First-principles data

GGA-PBEsol gives Fr2H3Na (No. 139) an elastic-constant Debye temperature TD of 148.5 K. GGA-PBEsol predicts that Sr2Mn2OTe2F2 (I4/mmm) has an elastic-constant Debye temperature TD of 296.4 K. r²SCAN predicts that AgPtRh (No. 10) (1/1 superlattice) has an elastic-constant Debye temperature TD of 295.2 K. Stillinger-Weber (force field) predicts that CdHg6S4Te6Zn3 (No. 6) has an elastic-constant Debye temperature TD of 173.0 K. GGA-PBEsol gives IrNi3Ru4 (No. 10) an elastic-constant Debye temperature TD of 504.8 K. r²SCAN predicts that GeIn4P2Te (No. 121) has an elastic-constant Debye temperature TD of 245.1 K. PET-MAD-S 1.6 (machine-learned potential) gives LaYAs2Te2 (Pmc21) (1 + 1 superlattice) an elastic-constant Debye temperature TD of 245.4 K. GGA-PBEsol predicts that Au3NbSe3Te (No. 160) has an elastic-constant Debye temperature TD of 168.3 K.